First-principles data

Compound; Symmetry; Case; Method; κ_L along c at 300 K (r2SCAN-BTE) [W/mK]; measured
TiSc2O5; No. 8; temperature: 300; r2SCAN; 8.28; -
Ge2Te3; No. 1; temperature: 300; r2SCAN+D4; 0.28; -
In2Se3; No. 9; temperature: 300; r2SCAN+rVV10; 2.57; In2Se3 (α): thermal conductivity = 1.05 W/(m K) (300 K)
kesterite ZnCu2SiTe4; -; temperature: 300; r2SCAN; 7.74; -
Be2LiBO4; No. 7; temperature: 300; r2SCAN; 81.06; -
GeSiO4; Cmmm; temperature: 300; r2SCAN; 69.05; -
Al3CuSb2Te2; No. 115; temperature: 300; r2SCAN; 10.54; -
AgCdGaTe3; I-42d; temperature: 300, grain: 20; r2SCAN+rVV10; 1.41; -
LaScGe2O7; P21/c; temperature: 300; r2SCAN; 3.55; -
Ga4AuAg3Te8; No. 81; temperature: 300; r2SCAN+rVV10; 0.51; -
Ir2MgSe4; No. 227; temperature: 300; r2SCAN; 18.19; -
In2S3; Fddd; temperature: 300; r2SCAN; 0.96; -
SnAl3KP4; No. 160; temperature: 300; r2SCAN+rVV10; 2.10; -
ZnCaBr4; No. 62; temperature: 300; r2SCAN+rVV10; 0.58; -
WAl4Sc2O12; No. 148; temperature: 300; r2SCAN; 10.97; -
Nb2SiTe4; P-1; temperature: 300; r2SCAN+rVV10; 19.09; -
Al2MgAs2Se; No. 44; temperature: 300; r2SCAN+rVV10; 27.30; -